First-principles data

1. hexagonal intermetallic GdRu2 [P63/mmc, No. 194]: HSE06+D3 net moment 6.2 μB/formula unit
2. cubic intermetallic LiGd3Ag4 [Im-3m, No. 229]: PBEsol (remark: another spin order may be lower) total magnetic moment per formula unit 22.20 μB
3. Mn2NF [R-3m]: PBEsol (remark: not the ground state) net moment 5.86 μB per formula unit
4. monoclinic cerium molybdenum oxide (Ce2Mo3O12) [C2/c, No. 15]: r2SCAN (remark: the magnetic order is undecided) net magnetic moment per formula unit 2.00 μB
5. monoclinic calcium copper fluoride (Ca2CuF8) [C2/m, No. 12]: AM05 net moment 0.00 μB per formula unit
6. monoclinic magnesium manganese oxide (MgMnO2) [P21/m, No. 11]: r2SCAN total magnetic moment per formula unit 0.00 μB
7. Ta4CoBe [P4/mcc]: r2SCAN magnetic moment 0.00 μB/formula unit
8. BaMoWO6 [P312]: r2SCAN (remark: another spin order may be lower) magnetic moment 2.00 μB per formula unit
9. cubic cobalt iridium copper germanide (CoIrCuGe) [F-43m, No. 216]: r2SCAN magnetic moment per formula unit 0.00 μB
10. tetragonal barium chromium oxide (Ba3CrO5) [I4/mcm, No. 140]: r2SCAN magnetic moment 0.00 μB/formula unit
11. VReSe2Te2 [P-6m2]: rev-vdW-DF2 (remark: another spin order may be lower) magnetic moment per formula unit 0.82 μB
12. monoclinic Ti4BeZn3Cs8O16 [C2, No. 5]: r2SCAN total spin moment per formula unit 0.00 μB
13. orthorhombic intermetallic La4RuGa3 [Pmm2, No. 25]: r2SCAN total spin moment 0.49 μB per formula unit
14. orthorhombic PuOBr2 [Immm, No. 71]: r2SCAN+rVV10 net moment 4.0 μB per formula unit
15. trigonal lithium thallium technetium fluoride (LiTlTcF6) [P-31c, No. 163]: r2SCAN total magnetic moment per formula unit 0.00 μB
16. Heusler AlCo2Ta: MVS net moment 2.0 μB/formula unit
17. WP [I41md]: r2SCAN total magnetic moment 0.00 μB per formula unit
18. rhombohedral Ni2OS [R-3m, No. 166]: PBEsol magnetic moment per formula unit 0.00 μB
19. trigonal intermetallic CoCuZnGa2 [P3m1, No. 156]: r2SCAN magnetic moment 0.00 μB per formula unit
20. stranskiite (CuZn2As2O8): r2SCAN total magnetic moment 0.00 μB per formula unit
21. tetragonal yttrium gallium nitride (Y4Ga2N) [I4/mmm, No. 139]: r2SCAN net moment 0.00 μB/formula unit
22. rhombohedral hafnium tin carbide (Hf5Sn2C3) [R-3m, No. 166]: r2SCAN net magnetic moment 0.00 μB per formula unit
23. tetragonal manganese cobalt copper antimonide (Mn2CoCuSb2) [P-4m2, No. 115]: PBEsol total spin moment 8.00 μB per formula unit
24. tetragonal SmOBr [P4/nmm, No. 129]: HSE06+D3(BJ) (remark: other calculations of this phase find no net moment) magnetic moment 5.00 μB/formula unit